First-principles data

According to r2SCAN meta-GGA, GaAl3O6 (P-1) has a strongest Raman line of 821 cm-1, a strongest Raman line percent of area of 23, a strongest Raman line efficiency of 19 ×10⁻⁹ per cm per sr, a total Raman efficiency of 80 ×10⁻⁹ per cm per sr and a mean electronic permittivity of 3.15.